First-principles data

HgPuBr6 in C2/m by r2SCAN+rVV10 => m*_e (∥ layers) 4.0 m_e, DOS effective mass m_d* of the conduction band 5.7 m_e, electron effective density of states (Nc) at 300 K 3.4e+20 cm⁻³, energy of the next same-spin conduction band above the lowest conduction band 0.13 eV, spin splitting between the conduction band edges 1.20 eV, effective mass of holes 1.5 m_e
amorphous Si53Al47 oxide by r2SCAN+rVV10 (remark: a learned potential made the glass; this method failed its lab check; its conductivities tend to be low) => κ_AF(300 K) 0.967 W m-1 K-1, thermal diffusivity coefficient at 300 K 0.501 mm²/s
PdAuS2 in R-3m by DFT-r2SCAN => reflectance (λ = 450 nm) 41 %, reflectance (λ = 550 nm) 41 %, reflectance (λ = 633 nm) 45 %, reflectance (λ = 650 nm) 45 %
HfZr5In4 in P4/mmm by DFT-r2SCAN => L* 75, CIELAB a* 1, b* (CIELAB color) 2, C* (CIELAB color) 2
Pt2Ag in I4/mmm by DFT-HSE06 => V/N 15.9 Å3/atom
Li(110) on Ta2C(01−11) (anti-CdI2 structure) by r2SCAN+rVV10 => ideal work of separation (W_sep) 2.13 J m⁻², effective work of adhesion min(W_sep, 2γ_metal) 1.10 J m⁻², contact angle 0 deg, interface spacing 2.15 Å
CsLi2AcBi2 in P-3m1 by r2SCAN+rVV10 => calculated minimum direct band gap 1.08 eV, calculated E_g^SOC 0.44 eV
SrSnS3 in Cmcm, at T = 300 K by DFT-r2SCAN => median phonon group velocity (heat-carrying modes, minimum-κ direction) 1.9 km s⁻¹, κ-weighted median phonon lifetime for transport along the least conductive direction 18 ps
NiRh5In6 in P2/m by DFT-r2SCAN => elastic modulus c44 77.5 GPa, elastic modulus c55 32.2 GPa, elastic modulus c66 79.0 GPa, elastic modulus c15 -15.2 GPa, elastic modulus c25 15.5 GPa, elastic modulus c35 -5.5 GPa
Ti4GeSi7 in P-1 by DFT-r2SCAN => surface energy γ of the lowest-energy face in its most stable termination 1.31 J m⁻², electron work function for the energetically most favorable surface orientation and termination 4.17 eV
Hf2GaSb3 in P-4m2, at 6 GPa by PET-MAD-S 1.6 (machine-learned potential) => lowest optical-branch frequency at the BZ center (negative for an imaginary mode) 74.86 cm-1
KCa(CO3)2 in C2/c by DFT-r2SCAN => net spin moment 0.10 μB per atom
BiSbTe2Se2 in Cm, at 0.5 GPa by DFT-PBEsol (remark: doubtful: the gap is so narrow that the bands may be crossed or inverted) => calculated minimum direct band gap 0.182 eV
Y6MgAg5 in Immm by DFT-r2SCAN => bare plasma frequency ω_pl 3.59 eV, √⟨v_F²⟩ 4.48 ×10⁵ m/s, product of electrical resistivity ρ and carrier mean free path λ 17.8 ×10⁻¹⁶ Ω m², ω_p,min 3.42 eV, highest plasma frequency ω_p in any direction 3.68 eV, product of resistivity and electron mean free path along the most favourable axis 17.2 ×10⁻¹⁶ Ω m²
TiV3C2P2 in P3m1 by MACE-MPA-0 (machine-learned potential) => lowest optical-branch frequency at the BZ center (negative for an imaginary mode) 139.4 cm-1
Mn3WO6 in R3 by r2SCAN+U => effective density of states in the valence band at 300 K 5.8e+20 cm⁻³, valence-band separation E_v1 − E_v2 within the VBM spin channel 0.07 eV, energy separation between the spin-up and spin-down valence-band maxima 0.10 eV
Sr2Cu(PO4)2 in C2/m by r2SCAN and HSE06 => ε_s 6.4
K2PbO3 (potassium metaplumbate) in Cmc2_1 by DFT-r2SCAN => formation energy relative to the convex hull 29 meV atom⁻¹, E_coh 3.55 eV atom⁻¹, mass density 4.98 g/cm3, E_form (SOC) -1.339 eV atom⁻¹
C12H12N2S2 in P2_1 by r2SCAN+rVV10 => elastic modulus c11 20.2 GPa, elastic modulus c12 5.5 GPa, elastic modulus c13 14.0 GPa, elastic modulus c22 15.3 GPa, elastic modulus c23 8.6 GPa, elastic modulus c33 22.2 GPa
CrRh2Sn in I4/mmm, -1% [110] uniaxial strain by HSE03 => calculated bandgap 0.00 eV
Si0.49Ta0.45Al0.06O2.19 glass by a learned potential => ρ 4.364 g/cm3, atomic number density ρ_0 63.645 atoms/nm³, mean coordination number (CN) of cations 4.547
Mg2SnSiN4 in I-42m, at 3 GPa by DD-r2SCANH => calculated bandgap 3.43 eV
KNa2TlF6 in R3 by DFT-r2SCAN => mean net atomic charge of K from Bader analysis 0.90 e, mean net atomic charge of Na from Bader analysis 0.90 e, mean net atomic charge of Tl from Bader analysis 1.91 e, mean net atomic charge of F from Bader analysis -0.77 e
zinc-blende SiGe in F-43m, Sn on Ge's site next to a vacancy of Si, an ordered alloy by DFT-HSE06 => net magnetic moment of the defect with charge +1 1 Bohr magnetons, net magnetic moment of the defect with charge -1 1 Bohr magnetons, net magnetic moment of the defect with charge -2 0 Bohr magnetons
Hf2ZrGe2 in P4/mbm, at the lattice parameters of Hf2VGe2 by r2SCAN+SOC => DOS near E_F (about ±0.2 eV) 0.671 states/eV per atom
Ho(SeO3)Cl in Pnma, at T = 600 K by DFT-r2SCAN => median speed of heat-carrying phonons along the highest-κ direction 2.3 km s⁻¹, κ-weighted median phonon lifetime for transport along the most conductive direction 2.6 ps
CsLiO8BrCl in R3m by DFT-HSE06 => mass density 3.191 g/cm3, mean nearest-neighbour distance 1.689 Å, unit-cell parameter a 5.648 Å, c lattice constant 21.65 Å, average Li-site bond length (6 nearest neighbors) 2.589 Å
BiAlAsO6 in P-31c by DFT-r2SCAN => wavelength of the dip in R(λ) 690 nm, reflectivity at the dip 10 %
tetragonal FeNi (101) grown on cubic FeNi3 (111) by r2SCAN+rVV10 => separation work 5.05 J m⁻², shortest nearest-neighbour distance across the interface 2.46 Å, contact potential difference Φ(film) − Φ(substrate) -0.113 eV
BaCu2Sn2 in I4/mmm by DFT-r2SCAN => Fermi-level density of states 0.38 per eV per atom
InP, Ru migration by the interstitial mechanism, zinc-blende, charge +1, unpaired electrons: 3 by DFT-r2SCAN (remark: The search reached its limit of time before it had tried every likely hop, so a lower path is likelier than usual) => ΔE_m for three-dimensional migration 0.57 eV
FeV2Si2 in P4/mbm by DFT-PBEsol => net spin moment 0.26 μB per atom